Simulation summary

Compound & Space group & Theory & Remark & Result \\
\hline
GaRhS3 & Pnma & r2SCAN + spin-orbit coupling & - & intrinsic thermopower at 900 K with a scattering rate proportional to the density of states 318 μV K⁻¹ \\
ordered In₀.₅Ga₀.₅As & #122 & r2SCAN + spin-orbit coupling & The undoped crystal's own electrons and holes change the coefficient by 10 μV/K or more up to 10¹⁸ per cm³ at 600 K and up to 10¹⁹ at 900 K, and the second set's often at heavier doping and lower temperature too. Those values, of which some even have their sign reversed, hang on the gap, and on giving electrons and holes the same relaxation time. r2SCAN usually makes a gap too narrow. HSE06 gives these bands a gap of 0.80 eV & intrinsic thermopower at room temperature with a scattering rate proportional to the density of states -689 μV K⁻¹; intrinsic thermopower at 600 K with a scattering rate proportional to the density of states -320 μV K⁻¹; intrinsic thermopower at 900 K with a scattering rate proportional to the density of states -201 μV K⁻¹ \\
Bi3AsTe3 & P21/m & HSE06 + spin-orbit coupling & - & intrinsic thermopower at room temperature with a scattering rate proportional to the density of states -60 μV K⁻¹; intrinsic thermopower at 600 K with a scattering rate proportional to the density of states -86 μV K⁻¹; intrinsic thermopower at 900 K with a scattering rate proportional to the density of states -100 μV K⁻¹ \\